Calculated properties

hexagonal PrErH2Cl4 (space group P-6m2, #187), native Pr interstitial; r²SCAN+rVV10 with HSE06 band edges; unpaired electrons outside 4f shells (charge +3) 0.00; unpaired electrons outside 4f shells (charge +2) 1; unpaired electrons outside 4f shells (charge +1) 0.00; unpaired electrons outside 4f shells (charge 0) 1